DFT results

Calculations on C2H14CuF8N2O4V2 (P-1, triclinic) with r2SCAN+U+rVV10 yield a Pugh's ductility index (B/G) of 2.54, a longitudinal wave speed cL of 4.87 km/s, a transverse sound velocity of 2.48 km/s, a Debye sound velocity vD of 2.78 km/s, a T_Debye of 402 K and a minimum phonon thermal conductivity of 1.3 W/(m K).